CaC2 (I4/mmm) was studied in DFT-r2SCAN, where its max. polar LO freq. equals 404 cm⁻¹. Within DFT-r2SCAN, WFeB (Pnma, No. 62) is found to have a W-5d N(EF) per eV per W atom of 0.59, a Fe-3d N(EF) per eV per Fe atom of 0.91 and a B-2p N(EF) per eV per B atom of 0.14.